DFT results

Calculations on rhombohedral LiPmSe2 (No. 166) with DFT-r2SCAN (remark: 4f levels left out) yield an energy above the convex hull of 0.0 meV per atom and a D_calc of 5.23 g cm⁻³.

Calculations on monoclinic PbLa2F8 (No. 12) with DFT-r2SCAN yield an energy above the convex hull of 22 meV per atom, a cohesive energy of 5.56 eV/atom, a D_calc of 6.65 g cm⁻³ and a formation energy E_f calculated with spin–orbit coupling (SOC) of -3.918 eV/atom.

With r²SCAN+rVV10, we obtain for monoclinic PTO (No. 11) an energy above the convex hull of 96 meV per atom, a cohesive energy of 5.82 eV/atom, a D_calc of 7.24 g cm⁻³ and a formation energy E_f calculated with spin–orbit coupling (SOC) of -2.450 eV/atom. In the lab, PbTiO3 (macedonite, tetragonal perovskite, P4mm) shows a density of 7.82 g/cm³. In the lab, PbTiO3 (tetragonal, P4mm) shows a formation enthalpy of -1145.2 kJ/mol (298 K).

Calculations on trigonal RbAgAl2I8 (No. 147) with r²SCAN+rVV10 yield an energy above the convex hull of 11 meV per atom, a cohesive energy of 2.79 eV/atom, a D_calc of 4.46 g cm⁻³ and a formation energy E_f calculated with spin–orbit coupling (SOC) of -0.846 eV/atom.

With DFT-r2SCAN, we obtain for tetragonal KPaO2Se (No. 99) an energy above the convex hull of 62 meV per atom, a cohesive energy of 5.88 eV/atom, a D_calc of 5.95 g cm⁻³ and a formation energy E_f calculated with spin–orbit coupling (SOC) of -2.810 eV/atom.

Calculations on monoclinic C2H6SeSCl2 (No. 4) with r²SCAN+rVV10 yield an energy above the convex hull of 43 meV per atom, a cohesive energy of 3.43 eV/atom and a D_calc of 2.12 g cm⁻³.

Calculations on trigonal Sr2CaSb2 (No. 164) with r²SCAN+rVV10 yield an energy above the convex hull of 70 meV per atom, a cohesive energy of 3.52 eV/atom, a D_calc of 4.19 g cm⁻³ and a formation energy E_f calculated with spin–orbit coupling (SOC) of -1.181 eV/atom.

With r²SCAN+rVV10, we obtain for tetragonal AgAuGa2Se4 (No. 82) an energy above the convex hull of 54 meV per atom, a cohesive energy of 3.41 eV/atom, a D_calc of 6.50 g cm⁻³ and a formation energy E_f calculated with spin–orbit coupling (SOC) of -0.424 eV/atom.

Calculations on trigonal CsBaPuBr6 (No. 163) with r²SCAN+U yield an energy above the convex hull of 50 meV per atom and a D_calc of 3.91 g cm⁻³.

With r²SCAN+U, we obtain for double perovskite Sr2CoTeO6 an energy above the convex hull of 0.0 meV per atom, a D_calc of 6.02 g cm⁻³ and a formation energy E_f calculated with spin–orbit coupling (SOC) of -2.237 eV/atom.

With r²SCAN+rVV10, we obtain for monoclinic Cs2Pu2HfSe6 (No. 12) an energy above the convex hull of 10 meV per atom, a cohesive energy of 4.65 eV/atom, a D_calc of 6.23 g cm⁻³ and a formation energy E_f calculated with spin–orbit coupling (SOC) of -1.736 eV/atom.

With r²SCAN+rVV10, we obtain for monoclinic CaZrCl6 (No. 12) an energy above the convex hull of 15 meV per atom, a cohesive energy of 4.40 eV/atom and a D_calc of 2.62 g cm⁻³.